Computed values

At the r²SCAN+rVV10 level, Pa3Sb4 (I-43d) shows a sizes of spin moments (with spin-orbit coupling, Pa) of 0.73 μB and a net spin moment (with spin-orbit coupling) of 2.68 μB per formula unit. According to r2SCAN, orthorhombic Sr$_{2}$AuNpS$_{5}$ (Cmc2$_{1}$) has a sizes of spin moments (with spin-orbit coupling, Np) of 2.64 μB.